r2SCAN meta-GGA gives the (111) surface of CaDy2Te4 (P2/m) (remark: 4f levels left out) a surface electron affinity Eea calculated with a semilocal XC functional of 4.07 eV and a surface ionization energy (IE) calculated with a semilocal XC functional of 4.99 eV.

r²SCAN+rVV10 gives Al6Cd4O12Te(100) (I-43m, #217) (remark: a learned potential puts a cut that couldn't be used 0.65 J/m² lower) a surface electron affinity Eea calculated with a semilocal XC functional of 4.72 eV and a surface ionization energy (IE) calculated with a semilocal XC functional of 7.83 eV.